Calculated properties

Task: estimate the r2SCAN result for MgTi2O4 (R3m) (wavelength: 555, thickness: 200).
Answer: reflectance difference between polarizations at 555 nm 45 points